Calculated properties

GaZnON in Pmc2_1 / DFT-r2SCAN / unit cell volume: 93.12 Å³ / number of atoms in the cell: 8
L12 Rh3Th / SCAN / unit cell volume: 68.08 Å³ / number of atoms in the cell: 4
Si / PET-OMat-S (machine-learned potential) / conventional cell volume: 163.3 Å³ / number of atoms in the cell: 8 / volume per atom: 20.42 Å³
shandite (Pb2Ni3S2) / DFT-r2SCAN / unit cell volume (hexagonal axes, Z = 3): 373.3 Å³
AlCuPt in Ama2 / GAM (remark: doubtful: it relaxed to a cell whose proportions differ from the given one's by over 8%) / unit cell volume: 167.5 Å³ / number of atoms in the cell: 12
Sn4Ti3HfO12 in I4mm / DFT-HSE06 / cell volume V: 548.0 Å³ / number of formula units Z: 2 / volume per atom: 13.70 Å³
KPt3C7N7 in C2 / DFT-r2SCAN / conventional cell volume: 673.2 Å³ / number of formula units Z: 2
SiC2N4 in P-4n2 / DFT-PBE / cell volume V: 283.8 Å³ / number of formula units Z: 2
In2Mg2S3Te2 in P-3m1 / HSE06+D3 / unit cell volume (Z = 1): 235.1 Å³
ilmenite-type LiAsO3 / MACE-MPA-0 (machine-learned potential) / unit-cell volume (hexagonal axes): 303.5 Å³ / number of formula units Z: 6
IrV3Zr2 in R-3m / HSEsol / unit cell volume (hexagonal axes): 287.2 Å³ / number of formula units Z: 3
AuAgBr3Cl in C2 / r2SCAN+rVV10 / cell volume: 641.8 Å³ / number of formula units Z: 4
PtFe3Mn4O12 in P-1 / PBE+U / unit-cell volume (Z = 1): 213.0 Å³
SiSe in Cmc2_1 / DFT-r2SCAN / unit cell volume: 204.9 Å³ / number of formula units Z: 4
half-Heusler HfPdSn in F-43m / HSEsol / cell volume V: 246.0 Å³ / number of atoms in the cell: 12
BiSrK in Pnma / r2SCAN+rVV10 / unit cell volume: 492.4 Å³ / number of atoms in the cell: 12
TaInK4Cl12 in R-3m / DFT-PBEsol / conventional cell volume (hexagonal axes, Z = 3): 1530 Å³
Ru2La2GeSi in P4mm / DFT (LDA) / volume of the conventional unit cell: 123.5 Å³ / number of formula units Z: 1
PbHgAg2Te4 in I-42m / DFT-r2SCAN / volume of the conventional unit cell (Z = 2): 557.4 Å³
Cd3S2Te in I4/mmm / MACE-MPA-0 (machine-learned potential) / conventional cell volume (12 atoms): 284.7 Å³
Ba2KNH2 in R-3m / DFT-r2SCAN / unit cell volume (hexagonal axes): 410.9 Å³ / number of formula units Z: 3
Ru3V in Pm-3m / DFT-HSE06 / unit cell volume (Z = 1): 52.73 Å³
ordered Zn0.25Cd0.75Sb2 in P1 / DFT-PBEsol / cell volume V: 406.1 Å³ / number of atoms in the cell: 12
Ta2Cu5LiTe8 in P-4m2 / r2SCANh / volume of the conventional unit cell (16 atoms): 447.5 Å³
CoCrSi in P6_3/mmc / PET-OMat-S (machine-learned potential) / unit-cell volume (6 atoms): 68.26 Å³
Nb9Co2S6 in P-62m / DFT-r2SCAN / cell volume V (Z = 1): 309.9 Å³ / volume per atom: 18.23 Å³
ThTl2Te3 in C2/m / r2SCAN+rVV10 / unit cell volume: 885.1 Å³ / number of formula units Z: 4
La2AsBi in P4/mmm / MACE-MPA-0 (machine-learned potential) / unit cell volume: 133.7 Å³ / number of atoms in the cell: 4
L11 CuNi / DFT-PBEsol / cell volume V (hexagonal axes): 64.62 Å³ / number of atoms in the cell: 6
La3Mn4Si4 in I-43m / DFT-r2SCAN / cell volume V (22 atoms): 452.5 Å³
ordered Hf0.8Ti0.2N in C2/m / PET-OMAD-S (machine-learned potential) / unit-cell volume: 220.1 Å³ / number of atoms in the cell: 20
SnCa2I6 in R-3m / r2SCAN+rVV10 / unit cell volume (hexagonal axes): 1098 Å³ / number of atoms in the cell: 27